{"compound": "rhombohedral CdO", "space_group": "R3m", "system": "T = 300 K", "method": "r2SCAN", "cubic forces at classical thermal displacements percent of harmonic": 25, "four phonon percent of heat carrying phonons scattering": 21, "tunnelling percent of conductivity": 1}
{"compound": "cubic Ba4Cu3SnO9", "space_group": "Pm-3n", "system": "T = 600 K", "method": "r2SCAN", "cubic forces at classical thermal displacements percent of harmonic": 26, "four phonon percent of heat carrying phonons scattering": 9, "tunnelling percent of conductivity": 28}
{"compound": "AgPdRhO4", "space_group": "Imma", "system": "at 600 K", "method": "r2SCAN", "cubic forces at classical thermal displacements percent of harmonic": 20, "four phonon percent of heat carrying phonons scattering": 11, "tunnelling percent of conductivity": 14}
{"compound": "monoclinic La3SbO3", "space_group": "C2/m", "system": "T = 300 K", "method": "r2SCAN", "cubic forces at classical thermal displacements percent of harmonic": 16, "four phonon percent of heat carrying phonons scattering": 7, "tunnelling percent of conductivity": 9}